DFT results

rhombohedral Cl3KSr in R-3, no. 148
functional: r²SCAN+rVV10
bulk modulus B: 20 GPa
shear modulus: 6 GPa
elastic modulus (E): 16 GPa

orthorhombic GaLaO6Y2 in Cmc21, no. 36
functional: r²SCAN
bulk modulus B: 137 GPa
shear modulus: 56 GPa
elastic modulus (E): 148 GPa